* hexagonal Sn3Ge3N8 [P-6]: r2SCAN meta-GGA unit cell volume (14 atoms) 200.7 Å³
* Ti2CN [R-3m]: AM05 unit cell volume (hexagonal axes) 115.1 Å³, number of formula units Z 3
* tetragonal Mg3Ag12Ga [P4/mmm]: r2SCAN meta-GGA unit cell volume (16 atoms) 277.3 Å³
* TiO(SO4) [Cc]: r2SCAN+rVV10 unit cell volume (28 atoms) 328.4 Å³
* hexagonal CaWN2 [P63/mmc]: r2SCAN meta-GGA unit cell volume (Z = 2) 89.76 Å³
* CdI2-type HfS2: SevenNet-l3i5+D3(BJ) (machine-learned potential) unit cell volume 64.95 Å³, number of atoms in the cell 3
* tetragonal Pt12AlGa3 [P-42m]: r2SCAN meta-GGA unit cell volume 239.1 Å³, number of formula units Z 1
* monoclinic Ga8Te7Se5 [Pm]: r2SCAN+rVV10 unit cell volume 612.4 Å³, number of formula units Z 1